DFT results

tetragonal Hf₄WZn₃ [P4/mmm] was studied in DFT (r2SCAN), where its shortest Hf–W distance equals 2.84 Å and its shortest Hf–Zn distance equals 2.85 Å. Within r²SCAN with HSE06 band edges, a magnesium-for-lanthanum substitution (Mg(La)) in monoclinic LaY₇O₁₂ [C2/c] (at the defect's most favorable μ limit) is found to have an energy of defect formation with the Fermi level at the gap centre of 0.54 eV.